1. Sn<sub>3</sub>Ta<sub>4</sub>O<sub>16</sub> [I-43m]: HSE06 magnetization M 0.00 μ_B/atom
2. Ba<sub>2</sub>CuSeO<sub>6</sub> [Fm-3m]: PBEsol frequency of the lowest Γ-point optical mode (negative values denote imaginary frequencies) 73.28 1/cm
3. (0001)-oriented ScAl<sub>2</sub>Si<sub>2</sub> surface [P-3m1], film 6.2 angstroms in thickness: HSE06 work function 4.22 eV
4. DyCrO<sub>4</sub> [I4<sub>1</sub>22]: r2SCAN+U elastic shear modulus 52.0 GPa, elastic modulus 139 GPa, Poisson's ratio ν 0.34, density ρ 5.88 g/cm3, modulus of hydrostatic compression 141 GPa, elastic anisotropy index Aᵁ 2.3
5. Sc<sub>2</sub>SeP [R-3m]: PBEsol elastic-constant Debye temperature T<sub>D</sub> 470.9 K
6. SrZrTeO<sub>6</sub> [P312]: r²SCAN (remark: signs depend on the cell's orientation) r<sub>22</sub>^el -0.43 pm/V, r<sub>41</sub>^el 0.00 pm/V
7. CaAu<sub>5</sub>In [I-4m2]: r²SCAN Au–In nearest-neighbor distance 2.72 Å, NN Au–Au separation 2.81 Å, Ca–Au nearest-neighbor distance 3.09 Å
8. SrMg2Ga2N4 [Cm], at 300 K: r²SCAN median mean free path (MFP) of heat-conducting phonons 45 nm, median v<sub>g</sub> (heat carriers) 3.4 km s⁻¹, median relaxation time of heat-carrying phonons 13 ps
9. Mn4PdNi5 [Pmmm]: LDA D(E) averaged from about 0.4 eV below to about 0.4 eV above E<sub>F</sub> 1.130 states/eV per atom, spin polarisation in the vicinity of the Fermi level 4.90 %, largest local spin magnetic moment μ<sub>spin</sub> 3.312 Bohr magnetons
10. MnHgS<sub>2</sub> [P3m1]: HSE06 calculated E<sub>g</sub> 1.02 eV
11. YAlH<sub>6</sub> [R-3m]: r²SCAN calculated E<sub>g</sub> 2.57 eV
12. KLaSTe [R3m]: PBEsol directional harmonic mean hole mass ⟨1/m<sub>h</sub>*⟩⁻¹ 0.587 m₀, Voigt–Reuss–Hill shear modulus 19.11 GPa, polycrystalline Young's modulus (Hill) 48.01 GPa, elastic constant C<sub>11</sub> 66.06 GPa, elastic constant C<sub>12</sub> 21.03 GPa
13. MgAs<sub>4</sub> [P4<sub>1</sub>2<sub>1</sub>2], V<sub>Mg</sub>, at the defect's most favorable μ limit: r2SCAN with HSE06 band edges (remark: further charges may be stable) defect formation energy with E<sub>F</sub> halfway between the VBM and CBM 1.55 eV
14. InGa<sub>8</sub>Al<sub>2</sub> [C2/m]: r²SCAN lightness (L*) 92, CIELAB a* -1, CIELAB b* (+ yellow, − blue) -1, CIE 1976 a,b chroma 1
15. Sc<sub>2</sub>GeO<sub>5</sub> [C2/c]: r²SCAN Ge–O nearest-neighbor distance 1.73 Å, Sc–O nearest-neighbor distance 1.99 Å
16. Fr<sub>3</sub>V<sub>2</sub>Br<sub>9</sub> [P6<sub>3</sub>/mmc]: r2SCAN+U+rVV10 root-mean-square displacement of francium along the c axis at 298 K 0.165 Å, Fr RMS displacement ⊥ c at 298 K 0.158 Å, root-mean-square displacement of vanadium along the c axis at 298 K 0.131 Å, V RMS displacement ⊥ c at 298 K 0.133 Å, root-mean-square displacement of bromine along the c axis at 298 K 0.154 Å, Br RMS displacement ⊥ c at 298 K 0.151 Å
17. FeCo<sub>3</sub>Pt [P2<sub>1</sub>/m], (001) biaxial strain, ε = +1.5%: HSE06 (remark: doubtful: the cells may be in different spin or electronic states, so their differences needn't come from the stated change) D(E) averaged from about 0.2 eV below to about 0.2 eV above E<sub>F</sub> 0.332 states/eV per atom, spin polarisation in the vicinity of the Fermi level -46.82 %, largest local spin magnetic moment μ<sub>spin</sub> 3.402 Bohr magnetons
18. (001)-oriented SrAu<sub>2</sub>InAl surface [P4/nmm], top layer Au, then Sr: r²SCAN work function 3.73 eV
19. Ba<sub>3</sub>Pt<sub>7</sub>Cu<sub>2</sub> [R-3m], V<sub>Cu</sub><sup>×</sup>, 36-site supercell, all Δμ = 0 relative to the elemental phases: PET-MAD-S 1.6 (machine-learned potential) formation energy 0.88 eV
20. Li<sub>3</sub>Sb [Fm-3m], [110], [001] shear strain component = +2.4%: AM05 (remark: without LO-TO splitting) highest phonon wavenumber at q = 0 (without LO–TO splitting) 384 1/cm
21. Rb<sub>3</sub>Zn<sub>2</sub>VF<sub>9</sub> [P-3m1]: r2SCAN+U volume per atom 14.1 Å³ per atom
22. V<sub>2</sub>W<sub>2</sub>CN<sub>3</sub> [Pmm2]: HSE06 D(E) averaged from about 0.2 eV below to about 0.2 eV above E<sub>F</sub> 0.222 states/eV per atom
23. hedenbergite (CaFeSi<sub>2</sub>O<sub>6</sub>): r2SCAN + SOC magnetic anisotropy constant K 0.17 MJ/m³, magnetic anisotropy energy (MAE) 0.12 meV per magnetic atom
24. LiUNbO6 [P21/c], at 300 K: r²SCAN intragranular κ<sub>lat</sub> along the a axis (grain size 100 nm) 1.5 W/mK, lattice thermal conductivity along the b axis within a single 100 nm grain 3.1 W/mK, lattice thermal conductivity along the c axis within a single 100 nm grain 3.3 W/mK